Computed values

HSE06+SOC run on V4Bi3YO16 [#21], hole carriers finished: Seebeck coefficient at 600 K (doping 1e+18 per cm³) = 705 μV/K, Seebeck coefficient at 600 K (doping 1e+19 per cm³) = 507 μV/K, Seebeck coefficient at 600 K (doping 1e+20 per cm³) = 309 μV/K, Seebeck coefficient at 600 K (doping 1e+21 per cm³) = 113 μV/K
HSE06+SOC run on ordered Sc2Se2.5S0.5 [#12], electrons as charge carriers finished: Seebeck coefficient at 600 K (doping 1e+18 per cm³) = -252 μV/K, Seebeck coefficient at 600 K (doping 1e+19 per cm³) = -334 μV/K, Seebeck coefficient at 600 K (doping 1e+20 per cm³) = -148 μV/K
HSE06+SOC run on BaAgScSe2S [Cmcm], holes finished: Seebeck coefficient at 600 K (doping 1e+18 per cm³) = 546 μV/K, Seebeck coefficient at 600 K (doping 1e+19 per cm³) = 351 μV/K, Seebeck coefficient at 600 K (doping 1e+20 per cm³) = 181 μV/K, Seebeck coefficient at 600 K (doping 1e+21 per cm³) = 72 μV/K
HSE06+SOC run on Ca4O3F2 [#12], electrons as charge carriers finished: Seebeck coefficient at 600 K (doping 1e+18 per cm³) = -508 μV/K, Seebeck coefficient at 600 K (doping 1e+19 per cm³) = -312 μV/K, Seebeck coefficient at 600 K (doping 1e+20 per cm³) = -136 μV/K
r2SCAN+SOC run on orthorhombic scandium tungstate, electrons as charge carriers finished: Seebeck coefficient at 600 K (doping 1e+18 per cm³) = -692 μV/K, Seebeck coefficient at 600 K (doping 1e+19 per cm³) = -493 μV/K, Seebeck coefficient at 600 K (doping 1e+20 per cm³) = -296 μV/K, Seebeck coefficient at 600 K (doping 1e+21 per cm³) = -110 μV/K
r2SCAN+SOC run on Li2Sn(OH)6·2H2O [#14], hole carriers (remark: The holes are so heavy that they may hop rather than move in bands, which the calculation assumes) finished: Seebeck coefficient at 600 K (doping 1e+18 per cm³) = 852 μV/K, Seebeck coefficient at 600 K (doping 1e+19 per cm³) = 654 μV/K, Seebeck coefficient at 600 K (doping 1e+20 per cm³) = 455 μV/K, Seebeck coefficient at 600 K (doping 1e+21 per cm³) = 258 μV/K
r2SCAN+SOC run on Ga4InAgTe8 [#5], hole carriers (remark: The undoped crystal's own electrons and holes change the coefficient by 10 μV/K or more up to 10¹⁸ per cm³ at 600 K and up to 10¹⁹ at 900 K, and the second set's often at heavier doping and lower temperature too. Those values, of which some even have their sign reversed, hang on the gap, and on giving electrons and holes the same relaxation time. r2SCAN usually makes a gap too narrow. HSE06 gives these bands a gap of 0.75 eV) finished: Seebeck coefficient at 600 K (doping 1e+18 per cm³) = 289 μV/K, Seebeck coefficient at 600 K (doping 1e+19 per cm³) = 371 μV/K, Seebeck coefficient at 600 K (doping 1e+20 per cm³) = 206 μV/K, Seebeck coefficient at 600 K (doping 1e+21 per cm³) = 64 μV/K
HSE06+SOC run on RuNa3H7 [#136], hole carriers (remark: The holes are so heavy that they may hop rather than move in bands, which the calculation assumes) finished: Seebeck coefficient at 600 K (doping 1e+18 per cm³) = 893 μV/K, Seebeck coefficient at 600 K (doping 1e+19 per cm³) = 695 μV/K, Seebeck coefficient at 600 K (doping 1e+20 per cm³) = 496 μV/K, Seebeck coefficient at 600 K (doping 1e+21 per cm³) = 296 μV/K
r2SCAN+SOC run on CsSCN (cesium thiocyanate) [#62], electrons as charge carriers finished: Seebeck coefficient at 600 K (doping 1e+18 per cm³) = -702 μV/K, Seebeck coefficient at 600 K (doping 1e+19 per cm³) = -504 μV/K, Seebeck coefficient at 600 K (doping 1e+20 per cm³) = -307 μV/K, Seebeck coefficient at 600 K (doping 1e+21 per cm³) = -125 μV/K
r2SCAN+SOC run on Nb2C (niobium subcarbide) [#164], hole carriers (remark: The undoped crystal's own electrons and holes change the coefficient by 10 μV/K or more up to 10²¹ per cm³ at 300 K, up to 10²¹ at 600 K and up to 10²¹ at 900 K, and the second set's often at heavier doping and lower temperature too. Those values, of which some even have their sign reversed, hang on the overlap, and on giving electrons and holes the same relaxation time. r2SCAN can close a real gap. HSE06 gives these bands no gap) finished: Seebeck coefficient at 600 K (doping 1e+18 per cm³) = -37 μV/K, Seebeck coefficient at 600 K (doping 1e+19 per cm³) = -37 μV/K, Seebeck coefficient at 600 K (doping 1e+20 per cm³) = -37 μV/K, Seebeck coefficient at 600 K (doping 1e+21 per cm³) = -26 μV/K
r2SCAN+SOC run on TiNb2O7 (titanium niobium oxide) [#8], electrons as charge carriers finished: Seebeck coefficient at 600 K (doping 1e+18 per cm³) = -614 μV/K, Seebeck coefficient at 600 K (doping 1e+19 per cm³) = -416 μV/K, Seebeck coefficient at 600 K (doping 1e+20 per cm³) = -220 μV/K, Seebeck coefficient at 600 K (doping 1e+21 per cm³) = -49 μV/K
HSE06+SOC run on double perovskite CaSr2TeO6, hole carriers (remark: The holes are so heavy that they may hop rather than move in bands, which the calculation assumes) finished: Seebeck coefficient at 600 K (doping 1e+18 per cm³) = 855 μV/K, Seebeck coefficient at 600 K (doping 1e+19 per cm³) = 657 μV/K, Seebeck coefficient at 600 K (doping 1e+20 per cm³) = 459 μV/K, Seebeck coefficient at 600 K (doping 1e+21 per cm³) = 262 μV/K